Calculated properties

Crystal & Space group & Method & Remark & Result \\
\hline
C32H30N6O6V2 & P-1 & r2SCAN+rVV10 & - & unit cell volume (76 atoms) 712.9 Å³ \\
MoCo3 & Pm-3m & PBEsol & - & unit cell volume 44.45 Å³; number of formula units Z 1 \\
ZnPtAs2 & R3m & optB88-vdW & - & unit cell volume (hexagonal axes) 271.6 Å³; number of atoms in the cell 12 \\
ZrTiAs & No. 139 & r2SCAN+rVV10 & - & unit cell volume (12 atoms) 210.6 Å³ \\
B2Ga2Al3P7 & R3m & GFN1-xTB (tight binding) & - & unit cell volume (hexagonal axes, 42 atoms) 801.7 Å³ \\
Ag2HgGeS3Se & No. 8 & r²SCAN & - & unit cell volume (16 atoms) 382.1 Å³ \\
In24GeBi22Te & No. 115 & r2SCAN+rVV10 & - & unit cell volume 1792 Å³; number of atoms in the cell 48; volume per atom 37.33 Å³ \\
K2NiF4-type Ba2ZrO4 & - & HSE06 & - & unit cell volume 235.2 Å³; number of atoms in the cell 14 \\
La5Zn4 & No. 12 & r²SCAN & - & unit cell volume (18 atoms) 519.5 Å³ \\
Zr2Ni2GaBi & No. 122 & r²SCAN & - & unit cell volume 446.6 Å³; number of atoms in the cell 24 \\
Co2SiO4 & No. 62 & LAK & - & unit cell volume (Z = 4) 301.0 Å³ \\
MgRuSn4 & No. 140 & r²SCAN & - & unit cell volume (24 atoms) 519.4 Å³ \\
Rb2CaCl2I2 & I4/mmm & rev-vdW-DF2 & - & unit cell volume (14 atoms) 530.7 Å³; volume per atom 37.90 Å³ \\
Sr5Si4 & C2/m & MACE-MPA-0 (machine-learned potential) & - & unit cell volume 528.9 Å³; number of atoms in the cell 18; volume per atom 29.39 Å³ \\
Cu3VSe4 & No. 215 & r²SCAN & - & unit cell volume 173.8 Å³; number of formula units Z 1 \\
MgSc2SiSe6 & No. 148 & PBEsol & - & unit cell volume (hexagonal axes, 30 atoms) 662.6 Å³ \\
Al3PAsSb & No. 8 & r²SCAN & - & unit cell volume (Z = 2) 288.2 Å³ \\
Sr4N2FCl & R-3m & PET-MAD-S 1.6 (machine-learned potential) & - & unit cell volume (hexagonal axes, Z = 3) 505.7 Å³ \\
In5Al2As4P3 & No. 160 & LDA & - & unit cell volume (hexagonal axes) 1046 Å³; number of formula units Z 3 \\
TaNb2Os4Ir & Amm2 & r²SCAN & - & unit cell volume 249.0 Å³; number of formula units Z 2 \\
CaPd4ZnSb2 & No. 166 & r²SCAN & - & unit cell volume (hexagonal axes, 24 atoms) 460.1 Å³ \\
K2Cu2TiS4 & No. 132 & HSEsol & - & unit cell volume 385.9 Å³; number of atoms in the cell 18 \\
Cu4SI2 & P-3m1 & r2SCAN+D4 & - & unit cell volume 146.2 Å³; number of atoms in the cell 7 \\
Ta & Im-3m & optB88-vdW & - & unit cell volume 36.37 Å³; number of atoms in the cell 2 \\
Fe7Pt9 & No. 139 & HSE06 & not the ground state & unit cell volume 468.8 Å³; number of formula units Z 2; volume per atom 14.65 Å³ \\
HfZrTaCu & No. 139 & BEEF-vdW & - & unit cell volume (Z = 4) 305.4 Å³ \\
Cd3Zn2Se2Te3 & No. 44 & r²SCAN & - & unit cell volume 596.4 Å³; number of formula units Z 2 \\
Ge4SSe3 & No. 6 & LDA & - & unit cell volume (8 atoms) 169.1 Å³; volume per atom 21.13 Å³ \\
B2 NiSi & - & GFN1-xTB (tight binding) & - & unit cell volume (2 atoms) 26.05 Å³ \\
CrB-type CaSi & - & r²SCAN & - & unit cell volume (Z = 4) 189.1 Å³ \\
NiMnO(AsO4) & No. 15 & r²SCAN & - & unit cell volume 375.0 Å³; number of formula units Z 4 \\
Cr2Ta2C3 & C2/m & SevenNet-l3i5 (machine-learned potential) & - & unit cell volume 153.2 Å³; number of formula units Z 2 \\